{"formula": "orthorhombic PtCs6Cl2", "sg": "Pnnm, No. 58", "xc": "r2SCAN+rVV10", "electrons per atom (filled shells, Cs 5p)": 6.0, "band centre from the Fermi level (filled shells, Cs 5p) [eV]": -10.76, "electrons per atom (filled shells, Pt 5d)": 9.7, "band centre from the Fermi level (filled shells, Pt 5d) [eV]": -1.95, "electrons per atom (filled shells, Cl 3p)": 5.8, "band centre from the Fermi level (filled shells, Cl 3p) [eV]": -5.15}
{"formula": "tetragonal MgCa2Ba", "sg": "I4/mmm, No. 139", "xc": "r2SCAN meta-GGA", "electrons per atom (filled shells, Ba 5p)": 6.0, "band centre from the Fermi level (filled shells, Ba 5p) [eV]": -14.07}
{"formula": "orthorhombic Al4Ag3", "sg": "Imm2, No. 44", "xc": "r2SCAN meta-GGA", "electrons per atom (filled shells, Ag 4d)": 9.8, "band centre from the Fermi level (filled shells, Ag 4d) [eV]": -5.78, "electrons per atom (filled shells, Al 3p)": 2.3, "band centre from the Fermi level (filled shells, Al 3p) [eV]": -4.27}
{"formula": "Sr2CaPd4Sn3", "sg": "P-4m2", "xc": "r2SCAN meta-GGA", "electrons per atom (filled shells, Pd 4d)": 9.5, "band centre from the Fermi level (filled shells, Pd 4d) [eV]": -3.12, "electrons per atom (filled shells, Sn 5s)": 1.5, "band centre from the Fermi level (filled shells, Sn 5s) [eV]": -7.51, "electrons per atom (filled shells, Sn 5p)": 3.2, "band centre from the Fermi level (filled shells, Sn 5p) [eV]": -2.48}
{"formula": "tetragonal Pd2HfLa", "sg": "P4/mmm, No. 123", "xc": "r2SCAN meta-GGA", "electrons per atom (filled shells, La 5d)": 2.3, "band centre from the Fermi level (filled shells, La 5d) [eV]": -1.71, "electrons per atom (filled shells, La 4f)": 0.2, "band centre from the Fermi level (filled shells, La 4f) [eV]": -1.54, "electrons per atom (filled shells, Hf 5d)": 2.8, "band centre from the Fermi level (filled shells, Hf 5d) [eV]": -2.86}
{"formula": "orthorhombic Mn3OF5", "sg": "Cmmm, No. 65", "xc": "r2SCAN+U", "electrons per atom (filled shells, Mn 3d)": 5.0, "band centre from the Fermi level (filled shells, Mn 3d) [eV]": -3.13, "electrons per atom (filled shells, O 2p)": 5.1, "band centre from the Fermi level (filled shells, O 2p) [eV]": -3.69, "electrons per atom (filled shells, F 2p)": 5.7, "band centre from the Fermi level (filled shells, F 2p) [eV]": -5.44}
{"formula": "PdCm4O7", "sg": "P-1", "xc": "r2SCAN meta-GGA", "electrons per atom (filled shells, Pd 4d)": 8.6, "band centre from the valence band top (filled shells, Pd 4d) [eV]": -2.85, "electrons per atom (filled shells, Cm 6d)": 1.2, "band centre from the valence band top (filled shells, Cm 6d) [eV]": -3.36, "electrons per atom (filled shells, Cm 5f)": 7.1, "band centre from the valence band top (filled shells, Cm 5f) [eV]": -1.20}
{"formula": "monoclinic Au2CuBa2", "sg": "C2/m, No. 12", "xc": "r2SCAN meta-GGA", "electrons per atom (filled shells, Ba 5p)": 6.0, "band centre from the Fermi level (filled shells, Ba 5p) [eV]": -14.11, "electrons per atom (filled shells, Cu 3d)": 9.9, "band centre from the Fermi level (filled shells, Cu 3d) [eV]": -2.59, "electrons per atom (filled shells, Au 5d)": 9.8, "band centre from the Fermi level (filled shells, Au 5d) [eV]": -4.64}
{"formula": "rhombohedral Ga2MnMgO6", "sg": "R3, No. 146", "xc": "r2SCAN+U", "electrons per atom (filled shells, O 2p)": 5.0, "band centre from the valence band top (filled shells, O 2p) [eV]": -2.23}
{"formula": "monoclinic PaPbNa2Cl8", "sg": "P2/m, No. 10", "xc": "r2SCAN+rVV10", "electrons per atom (filled shells, Pb 6s)": 2.0, "band centre from the valence band top (filled shells, Pb 6s) [eV]": -7.59, "electrons per atom (filled shells, Pb 6p)": 1.2, "electrons per atom (filled shells, Pa 6d)": 2.1, "electrons per atom (filled shells, Pa 5f)": 1.8, "band centre from the valence band top (filled shells, Pa 5f) [eV]": -1.56}
{"formula": "monoclinic PtTl2Rb2O6", "sg": "C2/m, No. 12", "xc": "r2SCAN meta-GGA", "electrons per atom (filled shells, Pt 5d)": 7.6, "band centre from the valence band top (filled shells, Pt 5d) [eV]": -3.49, "electrons per atom (filled shells, O 2p)": 4.9, "band centre from the valence band top (filled shells, O 2p) [eV]": -2.72}
{"formula": "tetragonal VHf2Ge2", "sg": "P4/mbm, No. 127", "xc": "r2SCAN meta-GGA", "electrons per atom (filled shells, Ge 4p)": 3.0, "band centre from the Fermi level (filled shells, Ge 4p) [eV]": -3.70}
{"formula": "trigonal WLu2Ba3O9", "sg": "P-3m1, No. 164", "xc": "r2SCAN meta-GGA", "electrons per atom (filled shells, Ba 5p)": 5.9, "band centre from the valence band top (filled shells, Ba 5p) [eV]": -11.28, "electrons per atom (filled shells, Lu 5d)": 1.4, "band centre from the valence band top (filled shells, Lu 5d) [eV]": -2.66, "electrons per atom (filled shells, Lu 4f)": 14, "band centre from the valence band top (filled shells, Lu 4f) [eV]": -1.47}
{"formula": "monoclinic PaScMg2N4", "sg": "P2/m, No. 10", "xc": "r2SCAN meta-GGA", "electrons per atom (filled shells, N 2p)": 4.3, "band centre from the valence band top (filled shells, N 2p) [eV]": -2.33}
{"formula": "orthorhombic Sc6NiS4", "sg": "Cmcm, No. 63", "xc": "r2SCAN meta-GGA", "electrons per atom (filled shells, Ni 3d)": 8.8, "band centre from the Fermi level (filled shells, Ni 3d) [eV]": -2.08, "electrons per atom (filled shells, Sc 3d)": 1.9, "band centre from the Fermi level (filled shells, Sc 3d) [eV]": -2.72, "electrons per atom (filled shells, S 3p)": 4.8, "band centre from the Fermi level (filled shells, S 3p) [eV]": -5.49}
{"formula": "hexagonal Ir3Zr5", "sg": "P6_3/mcm, No. 193", "xc": "r2SCAN meta-GGA", "electrons per atom (filled shells, Zr 4d)": 3.0, "band centre from the Fermi level (filled shells, Zr 4d) [eV]": -2.34, "electrons per atom (filled shells, Ir 5d)": 7.9, "band centre from the Fermi level (filled shells, Ir 5d) [eV]": -3.23}
{"formula": "triclinic C8H15FN6O4S", "sg": "P-1, No. 2", "xc": "r2SCAN+rVV10", "electrons per atom (filled shells, N 2p)": 4.0, "band centre from the valence band top (filled shells, N 2p) [eV]": -5.28, "electrons per atom (filled shells, S 3p)": 2.7, "band centre from the valence band top (filled shells, S 3p) [eV]": -4.49, "electrons per atom (filled shells, F 2p)": 5.3, "band centre from the valence band top (filled shells, F 2p) [eV]": -6.11}
{"formula": "monoclinic BiInAu3", "sg": "P2_1/m, No. 11", "xc": "r2SCAN meta-GGA", "electrons per atom (filled shells, Bi 6s)": 1.9, "band centre from the Fermi level (filled shells, Bi 6s) [eV]": -10.94, "electrons per atom (filled shells, Bi 6p)": 3.1, "band centre from the Fermi level (filled shells, Bi 6p) [eV]": -3.53}
{"formula": "monoclinic Al2Cu4Mg3", "sg": "C2/m, No. 12", "xc": "r2SCAN meta-GGA", "electrons per atom (filled shells, Cu 3d)": 9.8, "band centre from the Fermi level (filled shells, Cu 3d) [eV]": -3.56, "electrons per atom (filled shells, Al 3p)": 3.2, "band centre from the Fermi level (filled shells, Al 3p) [eV]": -3.08}
{"formula": "orthorhombic Zn2Pt3Sr3", "sg": "Cmcm, No. 63", "xc": "r2SCAN meta-GGA", "electrons per atom (filled shells, Pt 5d)": 9.5, "band centre from the Fermi level (filled shells, Pt 5d) [eV]": -2.84, "electrons per atom (filled shells, Zn 3d)": 10, "band centre from the Fermi level (filled shells, Zn 3d) [eV]": -7.24}
{"formula": "tetragonal PbCe2H2", "sg": "I4/mmm, No. 139", "xc": "r2SCAN meta-GGA", "electrons per atom (filled shells, Pb 6p)": 2.8, "band centre from the Fermi level (filled shells, Pb 6p) [eV]": -1.53, "electrons per atom (filled shells, H 1s)": 1.1, "band centre from the Fermi level (filled shells, H 1s) [eV]": -4.77}
{"formula": "orthorhombic HgC10N2H8Br2", "sg": "Cmmm, No. 65", "xc": "r2SCAN+rVV10", "electrons per atom (filled shells, C 2p)": 2.7, "band centre from the valence band top (filled shells, C 2p) [eV]": -5.34, "electrons per atom (filled shells, Br 4p)": 5.7, "band centre from the valence band top (filled shells, Br 4p) [eV]": -1.17}
{"formula": "monoclinic Ir2Mg3Ca2", "sg": "C2/m, No. 12", "xc": "r2SCAN meta-GGA", "electrons per atom (filled shells, Ir 5d)": 8.8, "band centre from the Fermi level (filled shells, Ir 5d) [eV]": -1.98}
{"formula": "Pt2Mo-type Ni2V", "xc": "r2SCAN meta-GGA", "electrons per atom (filled shells, V 3d)": 4.0, "band centre from the Fermi level (filled shells, V 3d) [eV]": -2.21, "electrons per atom (filled shells, Ni 3d)": 8.8, "band centre from the Fermi level (filled shells, Ni 3d) [eV]": -2.24}
{"formula": "CsPu3O9", "sg": "P-1", "xc": "r2SCAN+U", "electrons per atom (filled shells, Cs 5p)": 5.9, "band centre from the valence band top (filled shells, Cs 5p) [eV]": -7.35, "electrons per atom (filled shells, Pu 6d)": 1.5, "band centre from the valence band top (filled shells, Pu 6d) [eV]": -3.89, "electrons per atom (filled shells, Pu 5f)": 4.8, "band centre from the valence band top (filled shells, Pu 5f) [eV]": -2.01}
{"formula": "orthorhombic Sn6Ru3Ba", "sg": "Cmcm, No. 63", "xc": "r2SCAN meta-GGA", "electrons per atom (filled shells, Sn 5p)": 2.6, "band centre from the Fermi level (filled shells, Sn 5p) [eV]": -2.96}
{"formula": "tetragonal IrRuBa2Si2", "sg": "P-4m2, No. 115", "xc": "r2SCAN+rVV10", "electrons per atom (filled shells, Si 3p)": 3.1, "band centre from the Fermi level (filled shells, Si 3p) [eV]": -3.10}
{"formula": "hexagonal Ga3IrCo2Zr3", "sg": "P-62m, No. 189", "xc": "r2SCAN meta-GGA", "electrons per atom (filled shells, Ga 4s)": 1.1, "band centre from the Fermi level (filled shells, Ga 4s) [eV]": -7.03, "electrons per atom (filled shells, Ga 4p)": 2.4, "band centre from the Fermi level (filled shells, Ga 4p) [eV]": -2.99}
{"formula": "monoclinic C14H2F10N2O2", "sg": "P2_1/c, No. 14", "xc": "r2SCAN+rVV10", "electrons per atom (filled shells, C 2p)": 2.2, "band centre from the valence band top (filled shells, C 2p) [eV]": -5.88, "electrons per atom (filled shells, H 1s)": 0.5, "band centre from the valence band top (filled shells, H 1s) [eV]": -8.35, "electrons per atom (filled shells, O 2p)": 4.6, "band centre from the valence band top (filled shells, O 2p) [eV]": -3.27}
{"formula": "CaEuPBr", "sg": "R3m", "xc": "r2SCAN+rVV10", "electrons per atom (filled shells, Br 4p)": 5.5, "band centre from the Fermi level (filled shells, Br 4p) [eV]": -5.97}
{"formula": "HfNb11", "sg": "Cmmm", "xc": "r2SCAN meta-GGA", "electrons per atom (filled shells, Hf 5d)": 2.9, "band centre from the Fermi level (filled shells, Hf 5d) [eV]": -1.63, "electrons per atom (filled shells, Nb 4d)": 4.2, "band centre from the Fermi level (filled shells, Nb 4d) [eV]": -1.65}
{"formula": "hexagonal RbCaCO3F", "sg": "P-62m, No. 189", "xc": "r2SCAN meta-GGA", "electrons per atom (filled shells, F 2p)": 5.8, "band centre from the valence band top (filled shells, F 2p) [eV]": -2.96}